Computed values

When Rb<sub>2</sub>TeSe<sub>4</sub> (#12) is calculated with DFT (r2SCAN), the volume of the unit cell (Z = 2) is 465.6 Å³ and the volume per atom is 33.26 Å³.

We ran DFT (r2SCAN) on Hf<sub>7</sub>Sn<sub>3</sub>B<sub>8</sub> (#187) and found that its conventional cell volume is 247.5 Å³ and its number of atoms in the cell is 18.

When Hf<sub>9</sub>Ta<sub>3</sub>Re<sub>2</sub> (#194) is calculated with DFT (r2SCAN), the cell volume is 578.2 Å³ and the number of formula units Z is 2.

When MgZnCdSe<sub>3</sub> (#4) is calculated with PET-OMat-S (machine-learned potential), the unit cell volume (Z = 2) is 320.5 Å³.

We ran DFT-PBEsol on Ca<sub>3</sub>Au<sub>8</sub> (#229) and found that its conventional cell volume (Z = 4) is 961.4 Å³.

When Na<sub>6</sub>ZnSn<sub>2</sub> (#12) is calculated with DFT (r2SCAN), the unit cell volume (18 atoms) is 500.5 Å³.

When Ti<sub>2</sub>SnS<sub>5</sub> (#12) is calculated with r2SCAN+rVV10, the unit cell volume is 697.0 Å³, the number of atoms in the cell is 32 and the volume per atom is 21.78 Å³.

We ran PET-OMat-S+D3(BJ) (machine-learned potential) on HfZrO<sub>4</sub> (#11) and found that its unit cell volume is 134.0 Å³ and its number of atoms in the cell is 12.